Computed values

Cr3Pd12Zn (space group P4/mmm) | r²SCAN | mean Bader charge on chromium atoms 1.03 e | mean Bader charge on palladium atoms -0.30 e | mean Bader charge on zinc atoms 0.57 e
TaS$_{2}$ (space group P6$_{3}$/mmc) | r2SCAN+rVV10 | mean Bader charge on tantalum atoms 1.87 e | mean Bader charge on sulfur atoms -0.93 e
Ti$_{4}$Ce$_{3}$SrO$_{12}$ (space group Pm) | r2SCAN+U | mean Bader charge on strontium atoms 1.61 e | mean Bader charge on cerium atoms 2.11 e | mean Bader charge on titanium atoms 2.13 e | mean Bader charge on oxygen atoms -1.37 e
AgCaF$_{3}$ (space group Pnma) | r²SCAN | mean Bader charge on silver atoms 0.76 e | mean Bader charge on calcium atoms 1.67 e | mean Bader charge on fluorine atoms -0.81 e
Ti$_{2}$Y$_{2}$Ge$_{2}$N (space group I4/mmm) | r²SCAN | mean Bader charge on yttrium atoms 1.61 e | mean Bader charge on titanium atoms 1.39 e | mean Bader charge on germanium atoms -2.06 e | mean Bader charge on nitrogen atoms -1.88 e
Sc3Ru5Si2 (space group P4/mbm) | r²SCAN | mean Bader charge on scandium atoms 1.58 e | mean Bader charge on ruthenium atoms -1.25 e | mean Bader charge on silicon atoms 0.75 e
La$_{4}$SbAsS$_{2}$ (space group P2/m) | r2SCAN+rVV10 | mean Bader charge on lanthanum atoms 1.61 e | mean Bader charge on antimony atoms -1.64 e | mean Bader charge on arsenic atoms -1.77 e | mean Bader charge on sulfur atoms -1.51 e
Ga$_{3}$PdLa$_{3}$ (space group C2/m) | r²SCAN | mean Bader charge on lanthanum atoms 1.36 e | mean Bader charge on palladium atoms -1.14 e | mean Bader charge on gallium atoms -0.98 e
InNb$_{3}$ (space group Cmcm) | r²SCAN | mean Bader charge on niobium atoms 0.25 e | mean Bader charge on indium atoms -0.75 e
MoV$_{2}$Ti$_{6}$ (space group P$\bar{1}$) | r²SCAN | mean Bader charge on titanium atoms 0.53 e | mean Bader charge on vanadium atoms -0.74 e | mean Bader charge on molybdenum atoms -1.68 e
Rb3MoH7 (space group Fmm2) | r²SCAN | mean Bader charge on rubidium atoms 0.81 e | mean Bader charge on molybdenum atoms 1.35 e | mean Bader charge on hydrogen atoms -0.54 e
NaSrCuS2 (space group P2/c) | r²SCAN | mean Bader charge on sodium atoms 0.84 e | mean Bader charge on strontium atoms 1.56 e | mean Bader charge on copper atoms 0.22 e | mean Bader charge on sulfur atoms -1.31 e